First-principles data

Calculations on Nb5Si3 (pentaniobium trisilicide) (I4/mcm, no. 140) with r2SCAN-L yield a cell volume V (32 atoms) of 515.5 Å³.

With r2SCAN, we obtain for AlWTi2 (P4/mmm, no. 123) a cell volume V of 64.40 Å³, a number of atoms in the cell of 4 and a volume per atom of 16.10 Å³.

With r2SCAN+SOC, we obtain for GaZr3 (Pmmn, no. 59) a cell volume V of 167.1 Å³ and a number of atoms in the cell of 8.

Calculations on BiBaSb (P2_1/m, no. 11) with r2SCAN yield a cell volume V (Z = 2) of 223.9 Å³.

With HSE06, we obtain for Cu2InMnSe4 (I-42m) a cell volume V of 381.9 Å³ and a number of atoms in the cell of 16.

With PBEsol, we obtain for β-Fe2PO5 a cell volume V of 354.1 Å³, a number of formula units Z of 4 and a volume per atom of 11.07 Å³.

Calculations on Zr2Mo3Si4 (Pnma) with r2SCAN yield a cell volume V (36 atoms) of 562.0 Å³ and a volume per atom of 15.61 Å³.

Calculations on SnGa2ZnN4 (Pmm2, no. 25) with r2SCAN yield a cell volume V (8 atoms) of 99.99 Å³ and a volume per atom of 12.50 Å³.

With r2SCAN, we obtain for ReRh2Pt2 (I4/mmm) a cell volume V (10 atoms) of 145.1 Å³ and a volume per atom of 14.51 Å³.

Calculations on AlPd3 (Pm-3m, no. 221) with HSE06 yield a cell volume V (Z = 1) of 58.09 Å³ and a volume per atom of 14.52 Å³.

With HSE06, we obtain for GaZnMgBr7 (Cc, no. 9) a cell volume V (40 atoms) of 1376 Å³.

Calculations on GaPt6Ta (P4/mmm, no. 123) with PET-MAD-S 1.6 (machine-learned potential) yield a cell volume V of 122.8 Å³ and a number of atoms in the cell of 8.

With r2SCAN, we obtain for Ir2LiH6 (Fm-3m, no. 225) a cell volume V of 308.5 Å³, a number of atoms in the cell of 36 and a volume per atom of 8.570 Å³.

Calculations on KBrF4 (potassium tetrafluorobromate) (I4/mcm, no. 140) with PBEsol yield a cell volume V (24 atoms) of 423.2 Å³.

Calculations on ScY3O6 (Ia-3, no. 206) with r2SCAN yield a cell volume V (Z = 8) of 1132 Å³.

Calculations on AlInGaZr (Pmmm, no. 47) with HSE12s yield a cell volume V (4 atoms) of 75.59 Å³.

Calculations on monoclinic gallium telluride (C2/m, no. 12) with PET-MAD (a learned potential that was trained on r2SCAN), at its own relaxed structure and not DFT's yield a cell volume V of 759.6 Å³, a number of formula units Z of 12 and a volume per atom of 31.65 Å³.

With HSE06, we obtain for SnGe2C3Si2 (P1, no. 1) a cell volume V of 113.6 Å³ and a number of formula units Z of 1.

Calculations on AlSc2Y3N6 (C2/m, no. 12) with PBEsol yield a cell volume V (24 atoms) of 297.4 Å³ and a volume per atom of 12.39 Å³.

With vdW-DF-cx, we obtain for Ti5Te4 (I4/m, no. 87) a cell volume V (18 atoms) of 374.9 Å³.

Calculations on Mn4CaO8 (R-3m, no. 166) with PET-OMat-S (machine-learned potential) yield a cell volume V (hexagonal axes) of 524.2 Å³ and a number of atoms in the cell of 39.

With HSE06, we obtain for K3In2Br5 (I4/mmm) a cell volume V (Z = 2) of 744.3 Å³.

With PBEsol, we obtain for Co4Cu3Al (Cm) a cell volume V (Z = 2) of 177.0 Å³.

With r2SCAN+rVV10, we obtain for Hg19Cs5 (I4/m, no. 87) a cell volume V (Z = 2) of 1512 Å³.